Simulation summary

With r2SCAN+rVV10, we obtain for La4GeBiN [Cmcm, no. 63] a magnetic moment per atom of 0.19 μB/atom.
With r2SCAN, we obtain for rock-salt CaTe a magnetic moment per atom of 0.00 μB/atom.
Calculations on La7Pd3 intermetallic [P63mc, no. 186] with r2SCAN yield a magnetic moment per atom of 0.00 μB/atom.
With vdW-DF-cx, we obtain for face-centered cubic Pt a magnetic moment per atom of 0.00 μB/atom.
With r2SCAN+rVV10, we obtain for Ca4LiNaRb2I12 [C2/m, no. 12] a magnetic moment per atom of 0.00 μB/atom.
Calculations on L12 Ni3Pt [Pm-3m] with r2SCAN yield a magnetic moment per atom of 0.71 μB/atom. In experiments on Ni3Pt (Pm-3m), the saturation moment per atom is 0.38 μB (Cu3Au type (L1_2), ordered, annealed, ordered; extrapolated to 0 K).
Calculations on RuSn2 intermetallic [Cmce, no. 64] with r2SCAN yield a magnetic moment per atom of 0.00 μB/atom.
With r2SCAN+U+rVV10, we obtain for MnAl2I8 (manganese aluminum iodide) [C2/m, no. 12] a magnetic moment per atom of 0.00 μB/atom.
With r2SCAN, we obtain for NbMn2 intermetallic [Fd-3m, no. 227] a magnetic moment per atom of 0.00 μB/atom.
Calculations on Cr4CH3 [Pm-3m, no. 221] with r2SCAN yield a magnetic moment per atom of 0.04 μB/atom.
Calculations on Cr4Mo2Ge3C3 [C2/c, no. 15] with r2SCAN yield a magnetic moment per atom of 0.00 μB/atom.
Calculations on Tm2Ge2O7 [P41212] with HSE06 (remark: 4f moments left out) yield a magnetic moment per atom of 0.00 μB/atom.